First-principles data

We ran r²SCAN on the Ti-Nb-Mo compound TiNb2Mo (#216) and found that its cell volume V is 270.6 Å³, its number of atoms in the cell is 16 and its volume per atom is 16.91 Å³.

When rhombohedral KNbO3 (R3m) is calculated with PBE, the unit-cell volume (hexagonal axes) is 201.1 Å³, the number of atoms in the cell is 15 and the volume per atom is 13.41 Å³.